Calculated properties

We ran PET-OMAD-S (machine-learned potential) on Al5 As4 P1 (space group R-3m, rhombohedral) and found that its volume of the unit cell (hexagonal axes, 30 atoms) is 527.5 Å³.
We ran OFR2 on RhPt3 intermetallic (space group I4/mmm, tetragonal) and found that its volume of the unit cell is 117.7 Å³, its number of atoms in the cell is 8 and its volume per atom is 14.71 Å³.
We ran HSE06+D3 on Li2ThN2 (lithium thorium nitride) (space group P-3m1, trigonal) and found that its volume of the unit cell is 61.60 Å³, its number of formula units Z is 1 and its volume per atom is 12.32 Å³.
We ran RPBE on In (space group Im-3m, cubic) and found that its volume of the unit cell is 57.25 Å³, its number of atoms in the cell is 2 and its volume per atom is 28.63 Å³.